Simulation summary

formula & space group & system & method & remark & result & experiment \\
\hline
tetragonal YCmV$_2$O$_8$ & I-4m2 & - & DFT (r2SCAN) & - & energy above hull 5 meV/atom; cohesive energy 6.56 eV/atom; density 5.68 g/cm³; net moment 7 μB per formula unit; formation energy with spin-orbit coupling -3.222 eV/atom & - \\
trigonal CaZn$_5$Te$_6$ & P-31m & - & DFT (r2SCAN) & doubtful: the cell and its end members may not have kept one structure & energy of mixing from CaTe and ZnTe in the P63/mmc structure 43.42 meV/atom & - \\
monoclinic K$_3$Pm$_2$AcSe$_6$ & C2/m & - & r2SCAN+rVV10 & - & nearest neighbours (Pm–Se) 2.97 Å; nearest neighbours (Ac–Se) 3.09 Å; nearest neighbours (K–Se) 3.24 Å & - \\
Nd(HCO2)3 & R3m & (11-20) surface, ending in O over H, C and O, from the bulk band edges & DFT (r2SCAN) & 4f levels left out & surface electron affinity 2.21 eV & - \\
RuRh2Pt3 & P21/m & - & DFT (r2SCAN) & - & plasma frequency 4.83 eV; rms Fermi velocity 3.24 ×10⁵ m/s; resistivity times mean free path 7.51 ×10⁻¹⁶ Ω m²; lowest plasma frequency 4.27 eV; highest plasma frequency 5.42 eV; resistivity times mean free path along best axis 6.30 ×10⁻¹⁶ Ω m² & - \\
Ir2CdAl & P4/mmm & - & BLYP & - & lowest optical phonon at the zone centre (negative if imaginary) 73.29 cm⁻¹ & - \\
SnGe12Si3 & P3m1 & +3% biaxial strain in the (0001) plane, other dimensions held & HISS & - & calculated smallest direct gap 0.288 eV; energy relative to the unstrained cell 26.11 meV/atom; mean in-plane stress, positive in tension 5.839 GPa & - \\
millerite (NiS) & - & - & DFT (r2SCAN) & - & formation energy -0.45 eV/atom & formation enthalpy -82 kJ/mol (millerite, 298.15 K) \\
trigonal Ni$_2$PdTe$_6$ & P-31m & - & r2SCAN+rVV10 & - & formation energy -0.28 eV/atom & - \\
cubic VPt$_3$ & Pm-3m & - & hybrid DFT (HSE06) & - & density of states within about 0.4 eV of the Fermi level 0.494 states/eV per atom; spin polarisation near the Fermi level 18.83 %; largest spin moment on one atom 1.865 μB & VPt3 (phase not stated): ordered moment 1 μB (for V, 1.7 K, atomically ordered) \\
monoclinic Rb$_3$ScU$_2$Se$_6$ & C2/m & - & r2SCAN+rVV10 & - & field gradient Vzz (Sc) 0.106 ×10²¹ V/m²; field gradient's asymmetry (Sc) 0.95; quadrupole coupling size (Sc) 0.565 MHz; highest NQR line (Sc) 0.109 MHz & - \\
α-Be$_3$N$_2$ & - & - & r2SCAN+rVV10 & - & bulk modulus 228 GPa & - \\
post-perovskite CaSnO$_3$ & - & - & DFT (r2SCAN) & - & band gap's slope at 300 K (by thermal expansion) -0.22 meV/K; band gap's zero point shift (by thermal expansion) -63 meV; band gap's shift at 300 K (by thermal expansion) -101 meV & - \\
hexagonal Hg$_3$AsSe$_4$Br & P6$_3$mc & - & r2SCAN+rVV10 & - & mean phonon frequency (Hg) 61 cm-1; mean phonon frequency (As) 167 cm-1; mean phonon frequency (Se) 148 cm-1; mean phonon frequency (Br) 75 cm-1 & - \\
trigonal BeAl$_2$C$_2$ & P-3m1 & (01-11) facet & DFT (r2SCAN) & - & surface energy 2.01 J/m2 & - \\
triclinic LiAlMo$_2$O$_8$ & P-1 & - & DFT (r2SCAN) & - & energy above hull 0.0 meV/atom; cohesive energy 5.69 eV/atom; density 3.92 g/cm³ & density 3.9 g/cm³ (single crystal) \\